dihafnium nitride (P-3m1) was studied in OFR2, where its volume of the unit cell equals 45.63 Å³, its number of formula units Z equals 1 and its volume per atom equals 15.21 Å³.
Within DFT-PBEsol, Y<sub>2</sub>Au<sub>2</sub>In (Cmmm) is found to have a unit cell volume (Z = 2) of 228.7 Å³.
Within PET-OMat-S (machine-learned potential), W<sub>3</sub>MoCu<sub>2</sub>Ru<sub>10</sub> (P4/mmm) is found to have a volume of the unit cell of 226.3 Å³ and a number of atoms in the cell of 16.
stannum indium sulfide (R3m) was studied in r2SCAN+rVV10, where its cell volume V (hexagonal axes, Z = 3) equals 913.0 Å³.
Within r2SCAN+D4, ScAl<sub>2</sub>Se<sub>3</sub>Br<sub>2</sub> (P-3m1) is found to have a volume of the unit cell of 428.3 Å³ and a number of atoms in the cell of 16.
Hg<sub>2</sub>TeS (P-4m2) was studied in DFT-PBE (remark: doubtful), where its volume of the conventional unit cell equals 127.1 Å³ and its number of formula units Z equals 1.
Within PBEsol+D3(BJ), silver nitrate (P2<sub>1</sub>2<sub>1</sub>2) is found to have a unit cell volume of 125.2 Å³ and a number of atoms in the cell of 10.
Pt3Bi4Se2 (P31m) was studied in r2SCAN+rVV10, where its cell volume equals 220.8 Å³ and its number of formula units Z equals 1.
Mg2CdO3 (P-3m1) was studied in DFT-HSE06, where its conventional cell volume (Z = 1) equals 63.18 Å³ and its volume per atom equals 10.53 Å³.
CoCu<sub>3</sub>Al<sub>6</sub> (P3m1) was studied in EAM (force field), where its unit cell volume equals 158.5 Å³, its number of formula units Z equals 1 and its volume per atom equals 15.85 Å³.
Within DFT-r2SCAN, Pt<sub>3</sub>ZnGa<sub>2</sub> (P4/mmm) is found to have a cell volume V of 87.70 Å³, a number of atoms in the cell of 6 and a volume per atom of 14.62 Å³.
CaZrCu<sub>2</sub> (P4/mmm) was studied in AM05, where its volume of the unit cell equals 75.90 Å³ and its number of formula units Z equals 1.